{"compound": "spinel In2MgSe4", "method": "r2SCAN0", "conventional cell volume [Å³]": 1431, "number of atoms in the cell": 56}
{"compound": "alpha-cristobalite O2Si", "space_group": "P41212, no. 92", "method": "SevenNet-0 (machine-learned potential)", "conventional cell volume (Z = 4) [Å³]": 184.4}